r2SCAN gives Sc2AgC in R-3m an average interband dielectric loss factor ε″ over the 800–2500 nm band of 17.